- Sr2Pt (Pca21): GGA-PBE magnetic moment 0.00 μB per formula unit
- Mn4GaAlB4 (C2/m): r²SCAN (remark: another spin order may be lower) magnetic moment 8.90 μB per formula unit